Computed values

r²SCAN+SOC run on Ca2Pd3Ag in No. 166 finished: conventional cell volume (hexagonal axes, Z = 3) = 349.7 Å³, volume per atom = 19.43 Å³
r2SCAN meta-GGA run on Pt3Zn in No. 69 finished: conventional cell volume (Z = 4) = 238.0 Å³